Calculated properties

r2SCAN meta-GGA gives a (111) slab of L12 Rh3Ta (Rh3Ta-terminated, with Rh3Ta beneath) a scalar surface stress ½ Tr f (positive if tensile) of 1.8 N/m.
r2SCAN+rVV10 predicts that CuZn2AlTe4 in I-42m has a zz component of the Te electric-field-gradient tensor in its principal axis system of 12.7 ×10²¹ V/m² and a tellurium electric field gradient (EFG) asymmetry parameter of 0.97.